BaSr2Sb2 (space group P-3m1) | r2SCAN + SOC (remark: The undoped crystal's own electrons and holes change the coefficient by 10 μV/K or more up to 10¹⁸ per cm³ at 900 K, and the second set's often at heavier doping and lower temperature too. Those values hang on the gap, and on giving electrons and holes the same relaxation time. r2SCAN usually makes a gap too narrow. HSE06 gives these bands a gap of 1.58 eV) | intrinsic a-axis thermopower at 900 K: -430 μV K⁻¹ | intrinsic Seebeck coefficient along the c axis at 900 K: -292 μV K⁻¹